ScMoN2 [R-3m, rhombohedral]
functional: PET-OMAD-S (machine-learned potential)
bulk modulus: 276 GPa

HfIr7 [Fm-3m, cubic]
functional: r²SCAN
bulk modulus: 339 GPa

TiPtSi [P63mc, hexagonal]
functional: optPBE-vdW
bulk modulus: 156 GPa

Ba2Mn(HPO4)2(H2PO4)2 [P21/c, monoclinic]
functional: r²SCAN+U
bulk modulus: 61 GPa

Bi(IO3)(SO4) [P21/c]
functional: r²SCAN+rVV10
bulk modulus: 64 GPa

Li2MgH4 [P4122, tetragonal]
functional: r²SCAN+rVV10
bulk modulus: 35 GPa

ScNiGa4 [Cmcm]
functional: r²SCAN
bulk modulus: 105 GPa

Sn3Sb2As [I4/mmm, tetragonal]
functional: r²SCAN+rVV10
bulk modulus: 64 GPa

Sr2SeF2 [I4/mmm, tetragonal]
functional: r²SCAN
bulk modulus: 55 GPa

Ba2VMoO6 [Fm-3m, cubic]
functional: r²SCAN
bulk modulus: 149 GPa

Ni2Zn3Si [Fd-3m, cubic]
functional: r²SCAN
bulk modulus: 153 GPa

ordered Ba0.25Ca0.75Se [P63/mmc, hexagonal]
functional: r²SCAN+rVV10
bulk modulus: 49 GPa

Hf4C2N [C2/m]
functional: r²SCAN
bulk modulus: 206 GPa

LiAg2Cl3 [P-3m1, trigonal]
functional: r²SCAN
bulk modulus: 43 GPa

ThOs2P2 [P3221, trigonal]
functional: r²SCAN+rVV10
bulk modulus: 207 GPa

Ag2CdSnSeS3 [Cm]
functional: r²SCAN+rVV10
bulk modulus: 58 GPa

ScTiO3 [R-3, rhombohedral]
functional: r²SCAN+U
bulk modulus: 195 GPa

Y5Pt2As [I4/mcm]
functional: r²SCAN
bulk modulus: 76 GPa

La2GeS5 [P21/c]
functional: r²SCAN
bulk modulus: 60 GPa

Bi2SeS2 [Pnma]
functional: r²SCAN+rVV10
bulk modulus: 36 GPa

NbZn2Ga [P4/mmm, tetragonal]
functional: r²SCAN
bulk modulus: 140 GPa

hexagonal LuMnO3 [P63cm, hexagonal]
functional: r²SCAN+U
bulk modulus: 175 GPa

half-Heusler NbCoGe
functional: r²SCAN
bulk modulus: 195 GPa

Y2VO5 [C2/c, monoclinic]
functional: r²SCAN+U
bulk modulus: 96 GPa